Computed values

r²SCAN run on MgIn₂GeN₄ (space group I-4) finished: unit cell volume (16 atoms) = 216.7 Å³
PET-OMat-S (machine-learned potential) run on Heusler MnCo₂Ga finished: unit cell volume = 184.3 Å³, number of atoms in the cell = 16, volume per atom = 11.52 Å³
PBE run on RuPdSi₄ (ruthenium palladium silicide) (space group R-3m) finished: unit cell volume (hexagonal axes, Z = 3) = 283.7 Å³, volume per atom = 15.76 Å³
HSE06 run on Ca₄La₄IrRu intermetallic (space group I4/mmm) finished: unit cell volume (20 atoms) = 735.2 Å³
LDA run on K2FeGeTe4 (space group I-42m) finished: unit cell volume = 467.0 Å³, number of atoms in the cell = 16, volume per atom = 29.19 Å³
r²SCAN+rVV10 run on K4SmHo3Se8 (space group R-3m) finished: unit cell volume (hexagonal axes, Z = 3) = 1368 Å³
r²SCAN run on Ni₄PdSn intermetallic (space group P-1) finished: unit cell volume (6 atoms) = 76.08 Å³
r²SCAN run on K₄GaAl₂Si₃O₁₂Br (space group Cc) finished: unit cell volume (Z = 4) = 1639 Å³
LDA run on AlBiSe (aluminum bismuth selenide) (space group P2₁/m) finished: unit cell volume = 167.3 Å³, number of atoms in the cell = 6
HSE06 run on CsK₃Cl₄ (cesium potassium chloride) (space group Cmmm) finished: unit cell volume = 558.8 Å³, number of formula units Z = 2, volume per atom = 34.93 Å³
r²SCAN run on BaNiIn2 (space group Cmcm) finished: unit cell volume = 414.7 Å³, number of formula units Z = 4, volume per atom = 25.92 Å³
r²SCAN+rVV10 run on RbUOS2 (space group P21/m) finished: unit cell volume = 265.4 Å³, number of atoms in the cell = 10
PBE run on rocksalt sodium fluoride (space group Fm-3m) finished: unit cell volume (8 atoms) = 103.6 Å³
PBE run on NaLi₂Rh₃O₆ (sodium lithium rhodium oxide) (space group C2/m) finished: unit cell volume = 245.8 Å³, number of formula units Z = 2, volume per atom = 10.24 Å³
r²SCAN+rVV10 run on Y₅PdSb₂ (yttrium palladium antimonide) (space group Pnma) finished: unit cell volume (Z = 4) = 866.2 Å³
vdW-DF-cx run on φ-AgIn₂ (space group I4/mcm) finished: unit cell volume = 263.9 Å³, number of atoms in the cell = 12
r²SCAN+U run on NaMn₂O₄ (sodium manganese oxide) (space group P2/m) finished: unit cell volume (Z = 1) = 85.61 Å³
PET-MAD-S 1.6+D3(BJ) (machine-learned potential) run on Sb₂SeSI₂ (space group Pmc2₁) finished: unit cell volume = 371.9 Å³, number of atoms in the cell = 12
r²SCAN+D3(BJ) run on MoSeS (molybdenum sulfide selenide) (space group C2/m) finished: unit cell volume (24 atoms) = 461.7 Å³, volume per atom = 19.24 Å³
SevenNet-0 (machine-learned potential) run on Sc₂InAlGaN₅ (space group Imm2) finished: unit cell volume = 217.9 Å³, number of formula units Z = 2
r²SCAN+D3(BJ) run on Sb₄Se₄BrCl₃ (space group Cm) finished: unit cell volume (24 atoms) = 686.4 Å³
PBEsol run on Cd2MgZn3S6 (space group P1) finished: unit cell volume (12 atoms) = 257.4 Å³
r²SCAN+rVV10 run on Ba₂GeS₄ (space group Ama2) finished: unit cell volume = 800.5 Å³, number of atoms in the cell = 28, volume per atom = 28.59 Å³
PET-OMAD-S (machine-learned potential) run on Hf₃ZrSn₂ intermetallic (space group P-4m2) finished: unit cell volume = 131.9 Å³, number of atoms in the cell = 6, volume per atom = 21.98 Å³